Computed values

LAK gives SrRu2S6 (space group P-31m, #162) a cell volume V of 178.9 Å³, a number of atoms in the cell of 9 and a volume per atom of 19.88 Å³. PBEsol gives Hg5SSe2Te2 (space group R3m, #160) a unit cell volume (hexagonal axes) of 909.6 Å³ and a number of formula units Z of 3. HSE06 predicts that hexagonal Ti5Si3 has a volume of the unit cell of 242.4 Å³, a number of atoms in the cell of 16 and a volume per atom of 15.15 Å³. HSE06 predicts that In4NPAs2 (space group P3m1) has a unit-cell volume of 194.3 Å³, a number of atoms in the cell of 8 and a volume per atom of 24.28 Å³.